Calculated properties

1. BCo3Cr3 (Fd-3m): GGA-PBE total magnetic moment 0.00 μB per formula unit
2. BiCs4Dy3S6Se2 (R-3m): r²SCAN (remark: 4f moments left out) total magnetic moment per formula unit 0.00 μ_B
3. CrKNaO4 (Imma): r2SCAN+U total spin moment per formula unit 0.00 μB
4. Co15Lu2Mg2 (P-3m1): r²SCAN total magnetic moment 24.56 μB/formula unit